DFT results

La2O2Se [I4/mmm] by PBEsol (remark: without LO-TO splitting) → ω_max(Γ) 451 cm⁻¹
BNiO3 [R-3c] by r²SCAN+U → mean Ni Bader volume 7.6 Å³, mean B Bader volume 1.4 Å³, mean O Bader volume 11.0 Å³
Pnma Ir2Si(001)/R-3m Bi2Se3(0001) contact by r²SCAN+rVV10 with HSE06 band edges (remark: this method failed a lab check: a barrier's change between two metals on one substrate) → Schottky barrier to the valence band 0.656 eV
NiTaSbO6 [P42/mnm], substitutionally disordered alloy by r²SCAN+U → average magnitude of the local Ni spin moment (atomic spheres) 1.71 μ_B
Mg(NO3)2·2H2O [P21/c], electron carriers by HSE06+SOC → maximum S²σ/τ at 300 K 8.5 ×10¹⁰ W/(m K² s), maximum S²σ/τ at 600 K 14 ×10¹⁰ W/(m K² s), maximum S²σ/τ at 900 K 15 ×10¹⁰ W/(m K² s)
Cd2OSe [Cmc21] by r2SCAN → reflectivity (450 nm) 23 %, reflectivity (550 nm) 22 %, reflectivity (633 nm) 22 %, reflectivity (650 nm) 22 %
amorphous Sb13Ge5Te76S6 by r²SCAN+rVV10 (remark: a learned potential made the glass) → mass density 5.613 g/cm³, Young's modulus E 22.030 GPa, average number of nearest neighbors per atom 2.453, bond length averaged over all bonds 2.798 Å, formation energy per atom (E_form) 0.050 eV/atom
Mg4GeSi [P4/mmm] by HSE06+SOC → number density of carriers of each sign without doping at 300 K 4.3e+15 per cm³, number density of carriers of each sign without doping at 600 K 7.2e+17 per cm³, number density of carriers of each sign without doping at 900 K 5.7e+18 per cm³
Ca4LaMg [P4/mmm] by r2SCAN (remark: doubtful) → density of states within about 0.2 eV of the Fermi energy 1.354 states/eV per atom
melt-quenched amorphous (ZrO2)0.639(La2O3)0.19(Y2O3)0.17 by r²SCAN+rVV10 (remark: a learned potential made the glass) → mean Z*_La 4.19 e, mean Z*_O -2.57 e, mean Z*_Y 3.84 e, mean Z*_Zr 4.95 e
Ca3FeO12ScSi3 [Ia-3] by r²SCAN+U → number of 3d electrons per iron atom in filled states 5.6, barycentre of the filled part of the Fe 3d band referenced to the valence band edge Ev -5.51 eV, number of 3d electrons per scandium atom in filled states 1.2, barycentre of the filled part of the Sc 3d band referenced to the valence band edge Ev -2.91 eV, number of 3p electrons per silicon atom in filled states 0.9, barycentre of the filled part of the Si 3p band referenced to the valence band edge Ev -3.93 eV
PSc3 [Cmcm] by r2SCAN → principal EFG component Vzz at the P site -2.11 ×10²¹ V/m², ηQ(P) 0.62